## CsSb(CO3)F2 in P-1
r2SCAN meta-GGA results
formation energy: -2.01 eV/atom